Computed values

DFT (r2SCAN) predicts that cubic NaCaMnH6 [F-43m, #216] has an electron band mass of 3.10 m0.
DFT-PBEsol gives tetragonal KLaZrSnO6 [I-4, #82] (-1% biaxial strain in the (110) plane) (remark: doubtful) an electron band mass of 0.75 m0.
DFT (r2SCAN) predicts that monoclinic CaCdNb4O12 [C2/m, #12] (-0.5% uniaxial strain along [010]) has an electron band mass of 1.40 m0.
r2SCAN+rVV10 gives ZnTe [P42/mnm] an electron band mass of 0.17 m0. When ZnTe (cubic, F-43m) is measured, the electron mass is 0.122 m_e.
r2SCAN+rVV10 gives monoclinic C11H11Br2N2Sb [P2_1/m, #11] an electron band mass of 2.30 m0.
r2SCAN+U+rVV10 predicts that CoAuF6 [P-1] has an electron band mass of 2.90 m0.
r2SCAN+rVV10 gives Ni(H2PO2)2·6H2O [C2/c] an electron band mass of 3.70 m0.
DFT (r2SCAN) predicts that orthorhombic La2CuScS5 [Cmc2_1, #36] has an electron band mass of 1.40 m0.
r2SCAN+rVV10 gives PuHCl3 [P-1] an electron band mass of 21.00 m0.
r2SCAN+rVV10 gives monoclinic K3LaCe2S6 [C2/m, #12] an electron band mass of 2.90 m0.
r2SCAN+rVV10 gives RbKZn2Sb2 [P-3m1] an electron band mass of 0.10 m0.
r2SCAN+rVV10 predicts that C5H10N10O2 [P-1] has an electron band mass of 17.00 m0.
DFT (r2SCAN) gives monoclinic Lu2ZrO5 [C2/c, #15] an electron band mass of 2.06 m0.
DFT (r2SCAN) gives orthorhombic Ca2LaCuSe4 [Cmmm, #65] (remark: doubtful) an electron band mass of 0.56 m0.
r2SCAN+U+rVV10 gives triclinic KCrSn2Cl8 [P-1, #2] an electron band mass of 4.50 m0.
r2SCAN+U+rVV10 predicts that cubic Cs2MnGeBr6 [Fm-3m, #225] has an electron band mass of 0.36 m0.
DFT (r2SCAN) gives tetragonal RbGaO2 [I-42d, #122] an electron band mass of 0.37 m0.
DFT-PBEsol predicts that trigonal NaGeBiTe3 [P3m1, #156] (-1% uniaxial strain along [0001]) has an electron band mass of 0.16 m0.
DFT (LDA) predicts that BaPbCl4 [P4/mmm] has an electron band mass of 0.41 m0.
r2SCAN+rVV10 predicts that C15H23AlSi [P-1] has an electron band mass of 4.50 m0.
DFT (r2SCAN) predicts that monoclinic SrCa2RhO6 [P2_1/c, #14] has an electron band mass of 6.00 m0.
r2SCAN+rVV10 gives C7H4N4O3Zn [P21/c] an electron band mass of 3.80 m0.
r2SCAN+rVV10 gives orthorhombic EuBi3O4Cl4 [Pmm2, #25] an electron band mass of 10.00 m0.
DFT (r2SCAN) gives tetragonal LaAgMoWO8 [I-4, #82] an electron band mass of 2.07 m0.
hybrid DFT (HSE06) predicts that brezinaite (Cr3S4) has an electron band mass of 1.10 m0.
DFT (r2SCAN) gives Ca(OH)2 [P21/c] an electron band mass of 0.50 m0.
OFR2 gives trigonal ordered Mg0.25Cd0.5Zn0.25Se [P3m1, #156] an electron band mass of 0.11 m0.
r2SCAN+U predicts that CeCr3(BO3)4 [R32] has an electron band mass of 3.80 m0.
r2SCAN+U gives rhombohedral CaMn(BO3)2 [R-3, #148] an electron band mass of 9.60 m0.
r2SCAN+rVV10 predicts that C20H12MnN2O4 [C2/c] has an electron band mass of 6.70 m0.
DFT (r2SCAN) predicts that KCu2H3 [Cmcm] has an electron band mass of 0.41 m0.
r2SCAN+rVV10 gives orthorhombic CmPoCl [Pnma, #62] an electron band mass of 0.73 m0.